{"formula": "Sr4Zn2GaSi5", "sg": "P-6m2", "xc": "r2SCAN", "interband ε2 at 3 eV": 17, "interband ε2 at 5 eV": 6.7}
{"formula": "Pt4Si", "sg": "Cmmm", "xc": "r2SCAN", "total magnetic moment per atom [μ_B/atom]": 0.00}
{"formula": "tetragonal V2Fe3Zn", "sg": "P4/mmm", "xc": "r2SCAN", "DOS at the Fermi level [per eV per atom]": 0.65}
{"formula": "NaBaLaH6", "sg": "P3", "xc": "r²SCAN shifted to the HSE06 gap", "optical absorption edge at 1 μm⁻¹ (direct transitions only) [eV]": 4.21, "calculated onset–gap separation (E_onset − E_gap) [eV]": 0.58, "optical absorption edge at 10 μm⁻¹ (direct transitions only) [eV]": 4.48, "α at 589 nm (direct transitions only) [per μm]": 0.00, "maximum theoretical PV efficiency for a 0.5-micrometer-thick absorber (direct absorption only) [%]": 0.0}
{"formula": "amorphous 55.5MgO–15.6Al2O3–17.3SiO2–11.6TiO2 (mol%)", "xc": "r2SCAN", "remark": "a learned potential made the glass", "formation energy [eV/atom]": -2.994}
{"formula": "rhombohedral MnHfCl6", "sg": "R-3", "xc": "r²SCAN+U+rVV10", "electron band mass [m0]": 2.80}
{"formula": "rhombohedral La2Pd6Ge", "sg": "R-3m", "xc": "r2SCAN", "bulk resistivity times mean free path along the axis where the product is largest [×10⁻¹⁶ Ω m²]": 25.5}
{"formula": "amorphous 75ZrO2–25Nb2O5 (mol%)", "xc": "r²SCAN+rVV10", "remark": "a learned potential made the glass", "cv (harmonic, 500 K) [J/g·K]": 0.558, "cv (harmonic, 600 K) [J/g·K]": 0.577}